According to DFT-PBEsol, HfBF (P-3m1) has a net magnetic moment per formula unit of 0.00 μB.